Simulation summary

compound, symmetry, system, theory, remark, result
Sr2Rh3AuSn4, P-4m2, -, DFT (r2SCAN), -, interband contribution to ε2 at 3 eV 6.1; interband contribution to ε2 at 5 eV 6.4
NiFe3, "P4/mmm, #123", -, DFT (r2SCAN), -, closest Fe–Fe contact distance 2.50 Å; closest Ni–Ni contact distance 2.50 Å
Cu2Ti, "I4/mmm, #139", -, DFT (r2SCAN), -, magnitude of e²qQ/h at the Cu site 5.13 MHz; Cu NQR frequency ν_NQR (highest line) 2.56 MHz
WO3, P21/c, +1.2% shear strain between [001] and [010], hybrid DFT (HSE06), -, wavenumber of the lowest-lying optical phonon at the Brillouin zone centre (negative if imaginary) 23.30 cm⁻¹
Cu4BaS4, "I4/m, #87", -, DFT (r2SCAN), -, stiffness matrix element C16 -10.8 GPa
Mg3(SeO4)2F2, P21/c, -, hybrid DFT (HSE06), -, mean atomic volume 13.0 A^3/atom
PtLa5Te4, "I4/mmm, #139", -, r²SCAN+rVV10, -, (ρλ)_max (worst transport axis) 50.4 ×10⁻¹⁶ Ω m²
NbGaPb2O6, "P4/mmm, #123", -, DFT-PBEsol, doubtful, electron effective mass 0.41 m₀
BiBa2SbTe5, "Cmc21, #36", -, r²SCAN+rVV10, -, electric field gradient Vzz at Bi -13.7 ×10²¹ V/m²; Bi-site field-gradient asymmetry parameter 0.26; magnitude of e²qQ/h at the Bi site 140 MHz; Bi NQR frequency ν_NQR (highest line) 23.2 MHz; electric field gradient Vzz at Sb -8.16 ×10²¹ V/m²; Sb-site field-gradient asymmetry parameter 0.99
RbBrF6, "R-3m, #166", -, rMS-RPBEl, -, computed band gap 4.09 eV
C13H16I2N4O, "P-1, #2", -, r²SCAN+rVV10, -, electron density-of-states effective mass 6.1 m₀; conduction band effective density of states Nc at 300 K 3.8e+20 cm^-3; energy separation to the next conduction band 0.07 eV; mh* 6.0 m₀; DOS effective mass m*_DOS (holes) 7.3 m₀; VB effective density of states at 300 K 5e+20 cm^-3
Sc2MgO4, "Fd-3m, #227", -, DFT (r2SCAN), -, optical dielectric constant 3.71; ε_ion 10.2; refraction index 1.93; birefringence δ 0.000; reflectivity below the band gap 0.100; electronic contribution to the polarizability 9.48 Å³ per formula unit
Cs2KMnF6, Fm-3m, -, r²SCAN0, "in the listed cell's axes, as a mean over any domains of the calculated I4/mmm structure", elastic constant C11 74.9 GPa; elastic constant C12 22.8 GPa; elastic constant C13 22.8 GPa; elastic constant C33 74.9 GPa; elastic constant C44 16.0 GPa; elastic constant C66 16.0 GPa
"a-Si–Ti–Zr–O (16.7 at.% Si, 8.3 at.% Ti, 8.3 at.% Zr and 66.7 at.% O)", -, -, r²SCAN+rVV10, a learned potential made the glass; this method failed its lab check; its conductivities tend to be low, kAF (T = 100 K) 0.405 W/(m K); kAF (T = 150 K) 0.555 W/(m K); kAF (T = 200 K) 0.661 W/(m K); kAF (T = 250 K) 0.738 W/(m K); kAF (T = 400 K) 0.878 W/(m K); kAF (T = 500 K) 0.928 W/(m K)
rhombohedral BiAlO3, R3c, interstitial N, "the study of a defect (r²SCAN, against HSE06's band edges)", -, "ΔHf of the defect at EF = E_VBM + Eg/2 in its most favorable growth limit 5.95 eV; formation energy of the interstitial with the Fermi level at midgap, referenced to the pure element 4.92 eV"
film of I41/amd TaBO4 (100) on P63/m Ba4Ta2O9 (0001), -, -, r²SCAN+rVV10, -, interfacial work of separation 0.27 J/m^2; minimum interfacial distance 2.88 Å; interface dipole barrier 0.87 eV